We ran r²SCAN on tetragonal Hf7V9Si8 in P4mm and found that its cell volume is 372.2 Å³ and its number of formula units Z is 1.
When monoclinic Cs2H2SeS in Pm is calculated with GGA-PBEsol, the cell volume (6 atoms) is 186.1 Å³.
When Ni2PdSn in F-43m is calculated with GGA-PBE, the cell volume (Z = 4) is 230.5 Å³.
We ran r²SCAN on cubic CaYB12 in Fm-3m and found that its cell volume is 555.0 Å³ and its number of formula units Z is 4.
When rhombohedral Ir3Co4 in R3m is calculated with MACE-MPA-0 (machine-learned potential), the cell volume (hexagonal axes) is 268.9 Å³ and the number of atoms in the cell is 21.
We ran r2SCAN+D4 on triclinic Zr2NbI6 in P-1 and found that its cell volume (18 atoms) is 619.0 Å³.
We ran MACE-MPA-0+D3(BJ) (machine-learned potential) on monoclinic AgCu7O4 in P2/m and found that its cell volume is 158.6 Å³ and its number of formula units Z is 1.
When V2MoS2Se4 in P3m1 is calculated with rVV10, the cell volume (9 atoms) is 186.2 Å³ and the volume per atom is 20.69 Å³.